r2SCAN predicts that a sheet of ZrSnSe4 has an electron affinity of 5.6 eV.
r2SCAN gives Ca3Ge2Si2 (Immm) a plasma frequency of 3.57 eV, a rms Fermi velocity of 4.86 ×10⁵ m/s, a resistivity times mean free path of 19.7 ×10⁻¹⁶ Ω m², a lowest plasma frequency of 2.91 eV, a highest plasma frequency of 4.55 eV and a resistivity times mean free path along best axis of 13.0 ×10⁻¹⁶ Ω m².
r2SCAN predicts that Ba2Pt3AuGe4 (P-4m2) has an interband ε2 (3 eV) of 6.4 and an interband ε2 (5 eV) of 7.0.
r2SCAN gives the Zn–Zn complex (ZnSi–ZnSi) in diamond cubic Si (Fd-3m) a binding energy (positive if they attract) (Zn_Si(0) + Zn_Si(0) → Zn_Si–Zn_Si(0)) of 1.42 eV, a binding energy (positive if they attract) (Zn_Si(-1) + Zn_Si(0) → Zn_Si–Zn_Si(-1)) of 1.40 eV and a binding energy (positive if they attract) (Zn_Si(-1) + Zn_Si(-1) → Zn_Si–Zn_Si(-2)) of 1.11 eV.